1. ordered SrSe0.8S0.2 [I4/mmm]: r²SCAN+rVV10 mean atomic volume 29.8 Å3/atom
2. magnesium zirconium manganese germanide (MgZrMn2Ge2) [P4mm]: r²SCAN + spin-orbit coupling orbital contribution to the Zr magnetic moment with spins oriented along the c axis 0.001 μ_B
3. intermetallic TiFe2Ga [P4/mmm]: r²SCAN-L (remark: doubtful: it includes the strain energy of another functional's geometry) formation enthalpy -0.23 eV atom⁻¹
4. intermetallic NbAg2Cu [P4/mmm]: PBEsol+SOC (remark: doubtful: a missing or small moment may come from starting with too little spin, or none) density of states N(E) averaged over approximately E_F ± 0.2 eV 2.045 states/eV per atom
5. CaZnSi2N4 [I-4]: r2SCAN rate of change of the band gap with pressure 42.3 meV/GPa, theoretical change in band gap per unit volumetric strain -6.72 eV, theoretical V(∂E_g^dir/∂V) -6.67 eV, hydrostatic bulk modulus 159 GPa
6. zirconium molybdenum telluride (Zr6MoTe2) [P-62m]: r2SCAN formation enthalpy -0.49 eV atom⁻¹
7. intermetallic Y5RuIr4 [P4/mmm]: MACE-MPA-0 (machine-learned potential) (remark: without LO-TO splitting) highest optical phonon frequency at Γ 196 cm⁻¹
8. K2ZrW3O12 [R-3m]: r²SCAN shifted to the HSE06 gap n_∞ 2.10, ion-clamped dielectric constant 4.40, refractive index at 589 nm 2.19, Δn(λ → ∞) 0.043, birefringence at a wavelength of 589 nm 0.042, Abbe coefficient 17
9. intermetallic Au5Al [P4/mmm]: PBEsol density of states N(E) averaged over approximately E_F ± 0.2 eV 0.281 states/eV per atom
10. potassium gallium silicide (KGaSi) [P6_3/mmc]: r²SCAN+D3(BJ) mean atomic volume 26.6 Å3/atom
11. TaPtGa [F-43m], C on Ga's site, in the growth that favours it most: r²SCAN with HSE06 band edges (remark: further charges may be stable) defect formation energy at mid-gap 5.50 eV
12. CaPbTi2O6 [Amm2]: r2SCAN energy separation between the two highest valence bands 0.69 eV
13. Ca5Ag4Zn [P4/mmm], (100) surface, ending in AgZn (out of Ag4Zn) over 5 Ca: r2SCAN E_vac − E_F 3.55 eV
14. rubidium potassium copper antimonide (Rb3K2CuSb2) [R-3m]: r²SCAN+rVV10 formation enthalpy -0.49 eV atom⁻¹
15. intermetallic Sc3Pd4Zn [R-3m]: r2SCAN Im ε_inter at ħω = 0.5 eV 90, Im ε_inter at ħω = 0.75 eV 33, Im ε_inter at ħω = 1 eV 17, Im ε_inter at ħω = 1.25 eV 9.6, Im ε_inter at ħω = 1.5 eV 6.8, Im ε_inter at ħω = 2 eV 5.6
16. intermetallic ZrIn2 [I4_1/amd]: r2SCAN ρ(300 K) for 8 nm × 8 nm wire from r2SCAN 48.1 μΩ-cm
17. cesium barium strontium germanide (CsBaSr2Ge4) [Pmmn]: r2SCAN density ρ 4.58 g/cm^3, formation energy ΔE_cp relative to the most competing phases 34 meV atom⁻¹, atomisation energy per atom 3.31 eV atom⁻¹, total DOS at the Fermi energy 0.30 per eV per atom
18. TiTaCSe2 [P3m1]: LDA formation enthalpy -0.97 eV atom⁻¹
19. cubic InAs(110)/tetragonal CuGaSe2(101): r²SCAN+rVV10 W_sep 0.704 J m-2, shortest distance across the interface 2.29 Å, interface dipole (ID) -0.166 eV
20. magnesium titanium oxide (Mg6TiO8) [Fm-3m], nitrogen on the oxygen site, Wyckoff 24e, x = 0.23, y = 0, z = 0: r²SCAN with HSE06 band edges zero-phonon line for electron capture in charge state 0 3.18 eV, relaxation energy for electron capture in charge state 0 1.12 eV, average phonon energy for electron capture in charge state 0 75 meV, lower limit on the Huang–Rhys factor for electron capture by a center of charge 0 14.8, luminescence band maximum for radiative capture of an electron by the defect with charge 0 2.06 eV
21. Ba2Si3O8 [P2_1], positive charge carriers (holes): r²SCAN + spin-orbit coupling (remark: The holes are so heavy that they may hop rather than move in bands, which the calculation assumes) maximum PF/τ at room temperature 1.1 ×10¹⁰ W/(m K² s), maximum PF/τ at 600 K 1.0 ×10¹⁰ W/(m K² s), maximum PF/τ at 900 K 1.0 ×10¹⁰ W/(m K² s)
22. Rb2SnAs2S6 [P-3]: HSE06 theoretical smallest direct band-gap energy E_g,dir 1.80 eV, theoretical electronic band gap E_g with SOC included 1.72 eV, theoretical lowest direct bandgap including spin-orbit interaction 1.80 eV
23. 2H-GaS, temperature: 600 K: r²SCAN+rVV10 median velocity of phonons carrying heat along the worst-conducting direction 1.5 km s⁻¹, median heat-carrier lifetime in the least thermally conductive direction 44 ps
24. strontium tin sulfide (Sr5SnS6) [C2/m]: r²SCAN+rVV10 44 component of the elastic stiffness tensor in Voigt notation 44.6 GPa, 55 component of the elastic stiffness tensor in Voigt notation 44.6 GPa, 66 component of the elastic stiffness tensor in Voigt notation 34.2 GPa, 15 component of the elastic stiffness tensor in Voigt notation -14.5 GPa, 25 component of the elastic stiffness tensor in Voigt notation 14.5 GPa, 35 component of the elastic stiffness tensor in Voigt notation 0.0 GPa